Simulation summary

[DFT (r2SCAN)] La2CuAl3 (space group Fmmm): unscreened plasma frequency = 2.83 eV, √⟨v_F²⟩ = 2.98 ×10⁵ m/s, product of electrical resistivity ρ and carrier mean free path λ = 20.2 ×10⁻¹⁶ Ω m², smallest principal plasma frequency = 2.69 eV, ωp,max = 2.91 eV, product of resistivity and electron mean free path along the most favourable axis = 16.9 ×10⁻¹⁶ Ω m²
[DFT (PBEsol)] monoclinic BaTa2S6 (barium tantalum sulfide) (space group C2/m), (100) in-plane biaxial strain of -1%: mh* (harmonic average over directions) = 0.464 m0, strain energy Es = 1.600 meV per atom, half-trace of the in-plane stress tensor (compression negative) = -0.817 GPa
[r²SCAN+U] cubic Ba2FeInO6 (barium iron indium oxide) (space group Fm-3m): wavelength of the reflectance dip = 600 nm, reflectance at the dip = 8 %
[r²SCAN+U shifted to the HSE06 gap] FeTiSbO6 (space group P42nm): n(0) = 2.20, optical permittivity ε_opt = 4.83, n(589 nm) = 2.29, long-wavelength birefringence = 0.129, refractive-index anisotropy at 589 nm = 0.135, Abbe number = 18